When MgNiGeO4 (Imma, no. 74) is calculated with r2SCAN+U (remark: without LO-TO splitting), the highest zone-center phonon is 768 cm-1.
When SiC2N4 (Pn-3m, no. 224) (P = 1 GPa) is calculated with DFT-PBEsol (remark: without LO-TO splitting), the highest zone-center phonon is 2441 cm-1.
When LuGe3 (Cmcm, no. 63) is calculated with DFT-PBEsol (remark: without LO-TO splitting), the highest zone-center phonon is 242 cm-1.
When BaGdFe2O5 (Pmma, no. 51) is calculated with r2SCAN+U (remark: without LO-TO splitting), the highest zone-center phonon is 643 cm-1.
We ran PET-MAD-S 1.6 (machine-learned potential) on AlB3Sb4 (R3m) (remark: without LO-TO splitting) and found that its highest zone-center phonon is 588 cm-1.
When GaPS2Se2 (P1) is calculated with DFT-r2SCAN (remark: without LO-TO splitting), the highest zone-center phonon is 521 cm-1.
When CsGaCl4 (Pnma, no. 62) is calculated with r2SCAN+rVV10 (remark: without LO-TO splitting), the highest zone-center phonon is 398 cm-1.
When LaFeIrSi2 (I-4m2, no. 119) is calculated with MACE-MPA-0 (machine-learned potential) (remark: without LO-TO splitting), the highest zone-center phonon is 382 cm-1.
We ran SevenNet-0 (machine-learned potential) on Nb2NiSi2 (Immm) (remark: without LO-TO splitting) and found that its highest zone-center phonon is 421 cm-1.
When GeS2 (P3121) (+1.5% biaxial strain in the (0001) plane) is calculated with DFT-HSE06 (remark: without LO-TO splitting), the highest zone-center phonon is 418 cm-1.
We ran DFT-PBEsol on ScTaN2O (Fmm2, no. 42) (remark: without LO-TO splitting) and found that its highest zone-center phonon is 949 cm-1.
When Sc3S2 (R-3m) (+4.5% shear strain between [11-20] and [0001]) is calculated with DFT-r2SCAN (remark: without LO-TO splitting), the highest zone-center phonon is 351 cm-1.